DFT results

r2SCAN predicts that Cu1 La1 Mg1 Sn2 (I-4m2) has a density of states at the Fermi energy including spin-orbit interaction of 0.51 per eV per atom.

r2SCAN predicts that Au3 Ga1 In2 (Cmcm) has a density of states at the Fermi energy including spin-orbit interaction of 0.33 per eV per atom.

r2SCAN predicts that B6 Ni3 Yb2 (Cmmm) has a density of states at the Fermi energy including spin-orbit interaction of 1.31 per eV per atom.

r2SCAN+rVV10 predicts that Cs1 Cu1 S4 U1 (P21/m) has a density of states at the Fermi energy including spin-orbit interaction of 0.27 per eV per atom.

r2SCAN predicts that Bi1 Ca2 Ga3 Pt4 (P-4m2) has a density of states at the Fermi energy including spin-orbit interaction of 0.40 per eV per atom.

r2SCAN gives Ag8 Au2 Mg1 (C2/m) a density of states at the Fermi energy including spin-orbit interaction of 0.26 per eV per atom.

r2SCAN gives Fe5 Hf6 Ni1 (Immm) a density of states at the Fermi energy including spin-orbit interaction of 0.38 per eV per atom and an E_coh with spin-orbit coupling of 5.50 eV atom⁻¹.

r2SCAN predicts that Al2 Fe1 Pt9 (P4/mmm) has a density of states at the Fermi energy including spin-orbit interaction of 0.66 per eV per atom and an E_coh with spin-orbit coupling of 5.40 eV atom⁻¹.

r2SCAN gives Cs2 O12 Ru3 U1 (R-3m) a density of states at the Fermi energy including spin-orbit interaction of 0.22 per eV per atom.

r2SCAN+U+rVV10 predicts that Cl12 Cu5 Ir1 (C2/m) has a density of states at the Fermi energy including spin-orbit interaction of 0.28 per eV per atom.

r2SCAN predicts that Hf10NbAlSb4 (I422) has a density of states at the Fermi energy including spin-orbit interaction of 0.77 per eV per atom.

r2SCAN predicts that La4Cu5Sb8 (P4mm) has a density of states at the Fermi energy including spin-orbit interaction of 0.20 per eV per atom.

r2SCAN gives Bi1 La1 O2 Pu1 (I4mm) a density of states at the Fermi energy including spin-orbit interaction of 0.29 per eV per atom.

r2SCAN predicts that Ga4 Pd3 Pt1 (R3) has a density of states at the Fermi energy including spin-orbit interaction of 0.24 per eV per atom.

r2SCAN predicts that Pd3 Pt1 Sn4 Sr2 (P-4m2) has a density of states at the Fermi energy including spin-orbit interaction of 0.45 per eV per atom.

r2SCAN predicts that Al1 Mg14 Sb1 (Amm2) has a density of states at the Fermi energy including spin-orbit interaction of 0.33 per eV per atom.

r2SCAN gives MgAgAu2 (I4/mmm) a density of states at the Fermi energy including spin-orbit interaction of 0.28 per eV per atom.

r2SCAN gives Cr1 Pd14 Sn1 (P4/mmm) a density of states at the Fermi energy including spin-orbit interaction of 1.25 per eV per atom.

r2SCAN gives Fe3 Pt1 Rh12 (P4/mmm) a density of states at the Fermi energy including spin-orbit interaction of 1.00 per eV per atom and an E_coh with spin-orbit coupling of 5.21 eV atom⁻¹.

r2SCAN predicts that In4 Ir1 Y5 (P4/mmm) has a density of states at the Fermi energy including spin-orbit interaction of 0.46 per eV per atom.

r2SCAN gives MnAuZn2 (I4/mmm) a density of states at the Fermi energy including spin-orbit interaction of 0.27 per eV per atom.

r2SCAN gives NiPtCu6 (P4/mmm) a density of states at the Fermi energy including spin-orbit interaction of 0.49 per eV per atom and an E_coh with spin-orbit coupling of 4.19 eV atom⁻¹.

r2SCAN predicts that Cu1 Hf3 Ni8 (R3m) has a density of states at the Fermi energy including spin-orbit interaction of 0.73 per eV per atom and an E_coh with spin-orbit coupling of 5.29 eV atom⁻¹.

r2SCAN+rVV10 predicts that Cu1 K2 Te2 (C2/m) has a density of states at the Fermi energy including spin-orbit interaction of 0.31 per eV per atom.